Calculated properties

trigonal PdNa2C2 (space group P-3m1) | a learned potential, Reuss's bound at 300 K, on a structure that the potential relaxed and DFT didn't | MLFF Reuss bound on the bulk modulus at T = 300 K: 31.4 GPa
tetragonal PtK2 (space group I4/mcm) | r²SCAN+rVV10 | formation energy per atom: 0.03 eV/atom
orthorhombic CuNaCO3 (space group Ibca) | an independent-particle absorption spectrum (r²SCAN+rVV10, shifted to HSE06's gap) | birefringence at 589 nm: 0.160 | real refractive index (589 nm): 1.97 | computed offset of the absorption edge above Eg: 0.06 eV
TiIrGe (space group Pnma) | DFT (r2SCAN) | calculated density: 11.36 g/cc | energy above the convex hull of competing phases: -74 meV per atom | cohesive energy (E_coh): 5.99 eV/atom | Fermi-level density of states: 0.77 per eV per atom
orthorhombic W3Ti (space group Cmmm) | DFT (PBE) | electronic density of states near the Fermi level (within about 0.2 eV): 0.763 states/eV per atom | ⟨vF⟩: 4.741 10⁵ m/s
B2 AlCo | MS2 | electronic density of states near the Fermi level (within about 0.2 eV): 0.317 states/eV per atom | ⟨vF⟩: 2.723 10⁵ m/s
Li3Sr2I7 (space group C2/m) | r²SCAN+rVV10 | average volume per atom: 32.8 Å³ per atom
K2PtS2 (space group Immm) | DFT (r2SCAN) | ion-clamped dielectric constant: 5.02